- chromium tungsten sulfide CrW₃S₈ (space group P-6m2): r2SCAN+rVV10 isochoric heat capacity (50 K) 37 J/(mol K), isochoric heat capacity (100 K) 106 J/(mol K), isochoric heat capacity (200 K) 210 J/(mol K), isochoric heat capacity (298 K) 253 J/(mol K), isochoric heat capacity (600 K) 287 J/(mol K), isochoric heat capacity (1000 K) 295 J/(mol K)
- BaLaAl intermetallic (space group Cmcm): DFT-r2SCAN energy above hull 76 meV/atom, cohesive energy 3.42 eV/atom, states at Fermi level 0.81 per eV per atom, unenhanced Sommerfeld coefficient 5.73 mJ/(mol K²), density 3.99 g/cm³
- Sc₃BO₆ (space group Pnma): r2SCAN, harmonic, at constant volume harmonic heat capacity at 298 K by r2SCAN 170 J/(mol K)
- titanium nickel sulfide Ti₆NiS₂ (space group P-62m): DFT-r2SCAN energy above hull 33 meV/atom, cohesive energy 5.16 eV/atom, states at Fermi level 0.46 per eV per atom, unenhanced Sommerfeld coefficient 9.63 mJ/(mol K²), density 5.23 g/cm³
- cobalt silicide Co₃Si (space group P6₃/mmc), +1% uniaxial deformation along [0001]: PBEsol+DMFT electronic heat capacity coefficient γ 19.492 mJ/(mol K²)
- niobium nickel carbide Nb₃Ni₃C (space group Fd-3m): PBEsol+DMFT at 600 K with a fixed double counting magnetic ions' share of the states at the poorer edge of the gap by DMFT, taken as 0 if there is no gap or a wide band sets it 0.00 %, electronic heat capacity coefficient by DMFT 27.3 mJ/(mol K²)
- CaAg2F8 (space group I422): DFT-r2SCAN vibrational entropy (50 K) 32 J/(mol K), vibrational entropy (100 K) 92 J/(mol K), vibrational entropy (200 K) 206 J/(mol K), vibrational entropy (298 K) 292 J/(mol K), vibrational entropy (600 K) 466 J/(mol K), vibrational entropy (1000 K) 602 J/(mol K)
- titanium niobium boride Ti₄NbB₆ (space group Cmmm): DFT-r2SCAN energy above hull 32 meV/atom, cohesive energy 6.58 eV/atom, states at Fermi level 0.42 per eV per atom, unenhanced Sommerfeld coefficient 11.0 mJ/(mol K²), density 5.18 g/cm³
- La₂(SO₄)₃ (space group R-3c): DFT-r2SCAN vibrational entropy (50 K) 68 J/(mol K), vibrational entropy (100 K) 156 J/(mol K), vibrational entropy (200 K) 289 J/(mol K), vibrational entropy (298 K) 391 J/(mol K), vibrational entropy (600 K) 617 J/(mol K), vibrational entropy (1000 K) 813 J/(mol K) [experiment: La2(SO4)3 (C2/c): standard entropy 319 J/(mol K)]
- GeIrS₄ (space group C2/m): r2SCAN+rVV10 energy above hull 90 meV/atom, cohesive energy 4.37 eV/atom, states at Fermi level 0.79 per eV per atom, unenhanced Sommerfeld coefficient 11.22 mJ/(mol K²), density 5.75 g/cm³, formation energy with spin-orbit coupling -0.379 eV/atom
- Nb₂MoCo intermetallic (space group Fm-3m), (110) surface, t_film = 6.6 Å: PBEsol+DMFT electronic heat capacity coefficient γ 13.496 mJ/(mol K²)
- strontium calcium copper germanide SrCaCuGe₃ (space group Fmmm): DFT-r2SCAN energy above hull 1 meV/atom, cohesive energy 3.84 eV/atom, states at Fermi level 0.15 per eV per atom, unenhanced Sommerfeld coefficient 2.10 mJ/(mol K²), density 4.99 g/cm³
- Ca₂MgIn₉ intermetallic (space group P4/mmm): DFT-r2SCAN energy above hull 25 meV/atom, cohesive energy 2.59 eV/atom, states at Fermi level 0.43 per eV per atom, unenhanced Sommerfeld coefficient 12.0 mJ/(mol K²), density 6.23 g/cm³
- Ru2NiAl3 (space group P4/mmm): PBEsol+DMFT electronic heat capacity coefficient γ 7.782 mJ/(mol K²)
- NiRu intermetallic (space group Pmmn): DFT-r2SCAN energy above hull 113 meV/atom, cohesive energy 5.36 eV/atom, states at Fermi level 0.97 per eV per atom, unenhanced Sommerfeld coefficient 4.58 mJ/(mol K²), density 10.94 g/cm³
- Y₂RhIrAl₄ intermetallic (space group Amm2): DFT-r2SCAN energy above hull 31 meV/atom, cohesive energy 5.30 eV/atom, states at Fermi level 0.61 per eV per atom, unenhanced Sommerfeld coefficient 11.52 mJ/(mol K²), density 6.36 g/cm³, formation energy with spin-orbit coupling -0.902 eV/atom